Computed values

Y2In4O9 (P6_3cm, hexagonal); r²SCAN; cell volume V 412.5 Å³; number of atoms in the cell 30
Ba2MgP2 (Cmc2_1, orthorhombic); LDA; cell volume V 577.7 Å³; number of atoms in the cell 20; volume per atom 28.89 Å³
Ba2RuH6 (Fm-3m, cubic); r²SCAN; unit-cell volume 518.1 Å³; number of formula units Z 4
cadmium monosulfide (CdS) (Cmcm, orthorhombic); rVV10; unit cell volume 181.0 Å³; number of atoms in the cell 8
HfZrIr2W2 (Imm2, orthorhombic); MACE-MPA-0 (machine-learned potential); unit cell volume 210.1 Å³; number of atoms in the cell 12; volume per atom 17.51 Å³
KInSTe (Pmm2); r²SCAN; conventional cell volume 147.5 Å³; number of atoms in the cell 4; volume per atom 36.88 Å³
TiTaNbRu3 (Pmm2, orthorhombic); r²SCAN; volume of the unit cell 183.9 Å³; number of atoms in the cell 12; volume per atom 15.32 Å³
GeSi3 (C2/m); MACE-MPA-0 (machine-learned potential); unit cell volume 337.3 Å³; number of atoms in the cell 16
Sr2TiTaO6 (P-1); r2SCAN+U; volume of the conventional unit cell 127.3 Å³; number of formula units Z 1
LaPtSb (F-43m, cubic); r²SCAN; cell volume 319.9 Å³; number of formula units Z 4
CuZn7 (P-6m2); r²SCAN; unit cell volume (8 atoms) 108.5 Å³
CdPbF6 (R-3, rhombohedral); PET-MAD-S 1.6 (machine-learned potential); conventional cell volume (hexagonal axes, 24 atoms) 378.9 Å³; volume per atom 15.79 Å³
IrSe2 (Pnma); PBE; unit cell volume 485.5 Å³; number of formula units Z 8
K2Te5 (C2/m, monoclinic); PBEsol; unit cell volume (14 atoms) 503.4 Å³
La2CrO6 (I-42m, tetragonal); MACE-MPA-0 (machine-learned potential); cell volume (Z = 2) 292.0 Å³
Cs2MgGe3Se8 (P2_12_12_1, orthorhombic); vdW-DF3-opt2; unit cell volume (56 atoms) 1701 Å³
InGaAl2Sb4 (P222, orthorhombic); r²SCAN; cell volume 196.3 Å³; number of atoms in the cell 8; volume per atom 24.54 Å³
Sr6HgIn4 (P4/mmm, tetragonal); r²SCAN; cell volume (11 atoms) 394.5 Å³
TiTaCo6 (P4/mmm, tetragonal); EAM (force field); volume of the unit cell (8 atoms) 99.88 Å³
BiAl3Te6 (P-31m, trigonal); r2SCAN+rVV10; unit cell volume (Z = 2) 664.4 Å³
NaBa2N (P6_3/mmc, hexagonal); r²SCAN; cell volume V 293.0 Å³; number of atoms in the cell 8; volume per atom 36.63 Å³
Ru2As2TeSe (P-1, triclinic); PET-OMat-S (machine-learned potential); volume of the conventional unit cell 231.1 Å³; number of atoms in the cell 12
AuAg4In3 (P-6m2); PET-OMat-S (machine-learned potential); cell volume V (8 atoms) 169.0 Å³; volume per atom 21.13 Å³
YAgTe2 (P3m1, trigonal); r2SCAN+rVV10; unit cell volume 125.3 Å³; number of atoms in the cell 4